DFT results

r2SCAN+U with the gap of HSE06, with independent particles gives hexagonal delafossite silver iron oxide an extinction coefficient k of the film at 248 nm of 1.60 and a film refractive index at 248 nm of 2.99.